formula; space group; system; theory; remark; result
BaZn2(PO4)2; P21/c; K on Ba's site, in the growth that favours it most; r2SCAN with HSE06 band edges; further charges may be stable; E_form (EF at midgap) -0.27 eV
BiCl6K; No. 1; -; r2SCAN with spin–orbit coupling; -; "valence-band spin splitting 5 meV; CB spin splitting 170 meV"
Y2Ni4GeSi3; P-4m2; -; r²SCAN; -; "interband contribution to ε2 at 3 eV 9.6; interband contribution to ε2 at 5 eV 9.5"
BiCa4Ga; No. 15; -; r²SCAN; -; "relative change in magnetic moment per unit volumetric strain, (dM/M)/(dV/V) -0.09; bulk modulus B 26.3 GPa"
LaRuSn2; Cmcm; -; r²SCAN; -; compression modulus 92 GPa
ordered Ga0.5Al0.5N; No. 26; interstitial Al; r2SCAN with HSE06 band edges; further charges may be stable; "no. of unpaired electrons for defect charge +3 0.00; no. of unpaired electrons for defect charge +1 0.00; no. of unpaired electrons for defect charge 0 1"
Cs3F7Zr; No. 8; -; r²SCAN; -; ΔHf -3.5 eV/atom
MgNi2Pr2; No. 127; -; r²SCAN; -; "G-modulus 24.6 GPa; elastic modulus 65.4 GPa; lateral contraction ratio ν 0.33; volumetric mass density 6.34 g/cm^3; bulk modulus B 62.5 GPa; universal anisotropy index A^U 0.81"
BIrPt; No. 43; -; r²SCAN; -; g(EF) 0.41 per eV per atom
SrMg2Bi2(0001) covered by FeNi(101); -; -; r2SCAN+rVV10; -; "closest atomic contact across the interface 2.39 Å; interface dipole 1.81 eV"
HfSe6TaZr; -; two-dimensional crystal; BLYP; -; work function 4.7 eV
AgLaNi; No. 63; -; r²SCAN; -; "elastic constant C44 21.1 GPa; elastic constant C55 28.9 GPa; elastic constant C66 20.3 GPa"
Hf3CO2; Immm; -1% biaxial strain in the (001) plane; PBEsol; -; "DOS within ~0.2 eV of EF 0.301 states/eV per atom; energy relative to the unstrained structure 2.674 meV atom⁻¹; mean in-plane stress σ∥ (positive = tensile) -3.702 GPa"
Au2Ga3Mg3; No. 63; -; r²SCAN; -; "average Bader volume of Mg 6.8 Å3; average Bader volume of Au 31.1 Å3; average Bader volume of Ga 22.4 Å3"
Ga8Rh4Sc3; No. 225; -; r²SCAN; -; "average Bader volume of Sc 10.6 Å3; average Bader volume of Rh 20.3 Å3; average Bader volume of Ga 15.3 Å3"
Fe2Mn5Ni3 (110) surface; No. 65; 6.9-Å-thick slab; HSE06; -; theoretical band gap 0.0 eV
Br8Cd2PdRb2; No. 12; -; r2SCAN+rVV10 shifted to the HSE06 gap; -; "optical absorption edge at 1 μm⁻¹ (direct transitions only) 2.90 eV; theoretical absorption onset energy minus bandgap 0.04 eV; optical absorption edge at 10 μm⁻¹ (direct transitions only) 3.76 eV; absorption coefficient at 589 nm from direct transitions 0.00 per μm; η_max of an ideal 0.5 μm thick solar cell (direct transitions only) 4.6 %"
Ba3O7Sn2; No. 139; K at the Ba position, 4e (0, 0, 0.19); DD-RSH-CAM; further charges may be stable; "(0/-) CTL above the VBM 1.72 eV; (0/-) CTL below the CBM 3.11 eV"
AlRh7; No. 225; -; r²SCAN; -; "unscreened free-electron (Drude) plasma energy 7.42 eV; −ε′/ε″ (633 nm) 1.2; solar absorptance αs (opaque) 19 %; luminous transmittance T_lum for a 10 nm thin film 15 %; mean ε2 over 800–2500 nm (interband only, no Drude term) 62"
Ni3Cu2Ga2; C2/m; -; r²SCAN; -; "average Bader volume of Ni 11.4 Å3; average Bader volume of Cu 11.8 Å3; average Bader volume of Ga 12.0 Å3"
Al3AsNP; No. 156; +0.5% (11-20) biaxial strain; TM; -; "energy relative to the unstrained structure 0.417 meV atom⁻¹; mean in-plane stress σ∥ (positive = tensile) 0.873 GPa"
CuKNd2S4; No. 63; -; r²SCAN; -; "rms vibrational amplitude of Cu in the a direction at 298 K 0.132 Å; u_rms(Cu) along b at 298 K 0.120 Å; rms thermal displacement of Cu atoms parallel to c at 298 K 0.103 Å; rms vibrational amplitude of S in the a direction at 298 K 0.088 Å; u_rms(S) along b at 298 K 0.098 Å; rms thermal displacement of S atoms parallel to c at 298 K 0.106 Å"
amorphous Si2N2O; -; Sb on Si's site, mean over sites, Fermi level at the valence band's top, against rhombohedral Sb and Si; r²SCAN; "the same calculation in HSE06 failed its lab check in oxides; a learned potential made the glass"; "formation energy in charge state +1 4.72 eV; formation energy in charge state 0 5.35 eV; formation energy in charge state -1 6.45 eV"
Cu3Ga3SiSe8; P-4; Sm on Cu's site, site 1a at 0 0 0, in the growth that favours it most; r2SCAN with HSE06 band edges; further charges may be stable; "formation energy in the +2 charge state with the Fermi level at the valence band maximum 0.87 eV; formation energy in the +1 charge state with the Fermi level at the valence band maximum 2.48 eV; formation energy in the 0 charge state with the Fermi level at the valence band maximum 4.00 eV"